Calculated properties

Compound & Symmetry & Theory & Computed E$_g$ [eV] \\
\hline
CsCaBiBr$_6$ & No. 149 & hybrid DFT (HSE06) & 4.50 \\